the La-Rh-Pd-Ga compound La2Rh3PdGa4 in P-4m2 was studied in DFT-r2SCAN, where its convex hull distance ΔE_hull equals 29 meV per atom, its atomisation energy per atom equals 4.83 eV per atom, its N(EF) equals 0.55 per eV per atom, its unrenormalised electronic heat capacity coefficient equals 12.9 mJ/(mol K²) and its density equals 8.52 g cm⁻³.
the Ta-Ir-Zn compound TaIr2Zn in Pmmm was studied in DFT-r2SCAN, where its convex hull distance ΔE_hull equals 59 meV per atom, its atomisation energy per atom equals 6.50 eV per atom, its N(EF) equals 0.41 per eV per atom, its unrenormalised electronic heat capacity coefficient equals 3.88 mJ/(mol K²), its density equals 17.65 g cm⁻³ and its heat of formation with spin-orbit effects included equals -0.573 eV per atom.
the La-Rh-In-Pb compound La3RhIn3Pb2 in P-62m was studied in DFT-r2SCAN, where its convex hull distance ΔE_hull equals 0.0 meV per atom, its atomisation energy per atom equals 4.10 eV per atom, its N(EF) equals 0.45 per eV per atom, its unrenormalised electronic heat capacity coefficient equals 9.63 mJ/(mol K²), its density equals 8.53 g cm⁻³ and its heat of formation with spin-orbit effects included equals -0.777 eV per atom.
Within DFT-r2SCAN, the Pd-Pt-Zn compound PdPt14Zn in Amm2 is found to have a convex hull distance ΔE_hull of 37 meV per atom, an atomisation energy per atom of 5.39 eV per atom, a N(EF) of 1.54 per eV per atom, an unrenormalised electronic heat capacity coefficient of 57.9 mJ/(mol K²), a density of 19.84 g cm⁻³ and a heat of formation with spin-orbit effects included of -0.074 eV per atom.
Within DFT-r2SCAN, Zr4Ge2CN in P-3m1 is found to have a convex hull distance ΔE_hull of 115 meV per atom, an atomisation energy per atom of 6.45 eV per atom, a N(EF) of 0.39 per eV per atom, an unrenormalised electronic heat capacity coefficient of 7.28 mJ/(mol K²) and a density of 6.87 g cm⁻³.
Within DFT-r2SCAN, the Hf-Cr-Zn compound Hf2CrZn in P4/mmm is found to have a convex hull distance ΔE_hull of 91 meV per atom, an atomisation energy per atom of 4.48 eV per atom, a N(EF) of 0.72 per eV per atom, an unrenormalised electronic heat capacity coefficient of 6.80 mJ/(mol K²), a density of 11.18 g cm⁻³ and a heat of formation with spin-orbit effects included of -0.066 eV per atom.
Within DFT-r2SCAN, Zn6InGa6 in Immm is found to have a convex hull distance ΔE_hull of 102 meV per atom, an atomisation energy per atom of 2.07 eV per atom, a N(EF) of 0.32 per eV per atom, an unrenormalised electronic heat capacity coefficient of 9.6 mJ/(mol K²) and a density of 6.93 g cm⁻³.
the Sc-Cu-Zn compound ScCuZn3 in P2_1/m was studied in DFT-r2SCAN, where its convex hull distance ΔE_hull equals 74 meV per atom, its atomisation energy per atom equals 2.71 eV per atom, its N(EF) equals 0.41 per eV per atom, its unrenormalised electronic heat capacity coefficient equals 4.80 mJ/(mol K²) and its density equals 6.55 g cm⁻³.
Within DFT-r2SCAN, the Mg-Ir-Pt compound MgIrPt2 in Cmmm is found to have a convex hull distance ΔE_hull of 71 meV per atom, an atomisation energy per atom of 5.52 eV per atom, a N(EF) of 0.67 per eV per atom, an unrenormalised electronic heat capacity coefficient of 6.28 mJ/(mol K²), a density of 16.9 g cm⁻³ and a heat of formation with spin-orbit effects included of -0.457 eV per atom.
the Mn-W-Al compound Mn2WAl in P4/mmm was studied in DFT-r2SCAN, where its convex hull distance ΔE_hull equals 113 meV per atom, its atomisation energy per atom equals 4.57 eV per atom, its N(EF) equals 0.46 per eV per atom, its unrenormalised electronic heat capacity coefficient equals 4.40 mJ/(mol K²), its density equals 9.80 g cm⁻³ and its heat of formation with spin-orbit effects included equals -0.056 eV per atom.
Within DFT-r2SCAN, Nb2Ru2Zn in Cmcm is found to have a convex hull distance ΔE_hull of 83 meV per atom, an atomisation energy per atom of 5.63 eV per atom, a N(EF) of 0.64 per eV per atom, an unrenormalised electronic heat capacity coefficient of 7.55 mJ/(mol K²) and a density of 9.85 g cm⁻³.
the Ba-Ni-Zn compound BaNi2Zn in Pmma was studied in DFT-r2SCAN, where its convex hull distance ΔE_hull equals 18 meV per atom, its atomisation energy per atom equals 3.33 eV per atom, its N(EF) equals 0.61 per eV per atom, its unrenormalised electronic heat capacity coefficient equals 5.80 mJ/(mol K²) and its density equals 6.56 g cm⁻³.